Simulation summary

At the HSE level, a lithium interstitial defect in a-O₀.₆Sr₀.₂Ti₀.₂ (remark: this method failed its lab check; a learned potential made the glass; the carrier often lies away from the defect) shows a σ of ε(+1/0) − E_VBM over sites of 0.21 eV.
According to HSE, Zr on Si's site in amorphous Si4O5N2 (remark: this method failed its lab check in oxides; a learned potential made the glass; HSE06 spreads holes too much in silica; the carrier often lies away from the defect) has a σ of ε(+1/0) − E_VBM over sites of 0.18 eV and a σ of ε(0/-1) − E_VBM over sites of 0.87 eV.
According to HSE, carbon at the oxygen position in a-O₀.₅₇₁₄In₀.₁₄₂₉Ga₀.₁₄₂₉Zn₀.₁₄₂₉ (remark: this method failed its lab check; a learned potential made the glass; often metastable) has a σ of ε(+2/+1) − E_VBM over sites of 0.49 eV, a σ of ε(+1/0) − E_VBM over sites of 0.27 eV, a σ of ε(0/-1) − E_VBM over sites of 0.59 eV, a σ of ε(-1/-2) − E_VBM over sites of 0.37 eV, a σ of ε(+1/-1) − E_VBM over sites of 0.31 eV and a σ of ε(0/-2) − E_VBM over sites of 0.41 eV.
At the HSE level, germanium at the aluminum position in a-O₀.₆₂₅Al₀.₂₅Si₀.₁₂₅ (remark: this method failed its lab check; a learned potential made the glass; HSE06 spreads holes too much in silica) shows a σ of ε(+1/0) − E_VBM over sites of 0.40 eV, a σ of ε(0/-1) − E_VBM over sites of 0.22 eV and a σ of ε(+1/-1) − E_VBM over sites of 0.29 eV.
According to HSE, cadmium at the titanium position in a-O₀.₆₆₆₇Ti₀.₃₃₃₃ (remark: this method failed its lab check; a learned potential made the glass; the carrier often lies away from the defect) has a σ of ε(0/-1) − E_VBM over sites of 0.09 eV and a σ of ε(-1/-2) − E_VBM over sites of 0.24 eV.
According to HSE, niobium at the tungsten position in a-O₀.₇₅W₀.₂₅ (remark: this method failed its lab check; a learned potential made the glass) has a σ of ε(0/-1) − E_VBM over sites of 0.30 eV.
At the HSE level, Si on Ge's site in amorphous GeO2 (remark: this method failed its lab check; a learned potential made the glass; the carrier often lies away from the defect) shows a σ of ε(+1/0) − E_VBM over sites of 0.40 eV.
According to HSE, a lithium interstitial defect in a-O₀.₇₁₄₃Nb₀.₂₈₅₇ (remark: this method failed its lab check; a learned potential made the glass; the carrier often lies away from the defect) has a σ of ε(+1/0) − E_VBM over sites of 0.15 eV.
According to HSE, carbon at the aluminum position in a-O₀.₆Al₀.₄ (remark: this method failed its lab check; a learned potential made the glass) has a σ of ε(+1/0) − E_VBM over sites of 0.50 eV, a σ of ε(0/-1) − E_VBM over sites of 0.84 eV and a σ of ε(+1/-1) − E_VBM over sites of 0.62 eV.
At the HSE level, a fluorine interstitial defect in a-O₀.₆₃₆₄La₀.₁₈₁₈Si₀.₁₈₁₈ (remark: this method failed its lab check; a learned potential made the glass; the carrier often lies away from the defect) shows a σ of ε(0/-1) − E_VBM over sites of 0.20 eV.
According to HSE, a missing nitrogen atom in a-Si₀.₄N₀.₄O₀.₂ (remark: this method failed its lab check in oxides; a learned potential made the glass) has a σ of ε(0/-1) − E_VBM over sites of 0.62 eV and a σ of ε(+1/-1) − E_VBM over sites of 0.49 eV.
According to HSE, Ir on La's site in amorphous La2O3 (remark: this method failed its lab check; a learned potential made the glass) has a σ of ε(+2/+1) − E_VBM over sites of 0.30 eV, a σ of ε(+1/0) − E_VBM over sites of 0.26 eV, a σ of ε(0/-1) − E_VBM over sites of 0.19 eV, a σ of ε(-1/-2) − E_VBM over sites of 0.34 eV and a σ of ε(+2/0) − E_VBM over sites of 0.14 eV.
According to HSE, a hydrogen interstitial defect in a-O₀.₆₂₅Al₀.₂₅Hf₀.₁₂₅ (remark: this method failed its lab check; a learned potential made the glass) has a σ of ε(+1/-1) − E_VBM over sites of 0.39 eV.
At the HSE level, Si on O's site in amorphous LaAlO3 (remark: this method failed its lab check; a learned potential made the glass) shows a σ of ε(+2/+1) − E_VBM over sites of 0.28 eV, a σ of ε(+1/0) − E_VBM over sites of 0.32 eV, a σ of ε(0/-1) − E_VBM over sites of 0.35 eV, a σ of ε(-1/-2) − E_VBM over sites of 0.55 eV, a σ of ε(+2/0) − E_VBM over sites of 0.18 eV and a σ of ε(0/-2) − E_VBM over sites of 0.38 eV.
At the HSE level, zirconium at the yttrium position in a-O₀.₆Y₀.₄ (remark: this method failed its lab check; a learned potential made the glass; the carrier often lies away from the defect) shows a σ of ε(+1/-1) − E_VBM over sites of 0.19 eV.
According to HSE, interstitial C in amorphous Zr2Al2O7 (remark: this method failed its lab check; a learned potential made the glass) has a σ of ε(+4/+3) − E_VBM over sites of 0.36 eV, a σ of ε(+3/+2) − E_VBM over sites of 0.44 eV, a σ of ε(+2/+1) − E_VBM over sites of 0.33 eV, a σ of ε(+1/0) − E_VBM over sites of 0.33 eV, a σ of ε(0/-1) − E_VBM over sites of 0.15 eV and a σ of ε(-1/-2) − E_VBM over sites of 0.38 eV.
At the HSE level, holes trapped by the film itself in a-O₀.₆₆₆₇Si₀.₃₃₃₃ (remark: this method failed its lab check; a learned potential made the glass; HSE06 spreads holes too much in silica; often metastable) shows a σ of ε(+2/0) − E_VBM over sites of 0.09 eV.
According to HSE, tungsten at the gallium position in a-O₀.₆Ga₀.₄ (remark: this method failed its lab check; a learned potential made the glass) has a σ of ε(+3/+2) − E_VBM over sites of 0.24 eV and a σ of ε(+2/+1) − E_VBM over sites of 0.31 eV.